At the r2SCAN+rVV10 level, Ti8MgS16 in P-3m1 shows a states at the Fermi level per eV per atom of its element (Ti 3d) of 1.06 and a states at the Fermi level per eV per atom of its element (S 3p) of 0.11.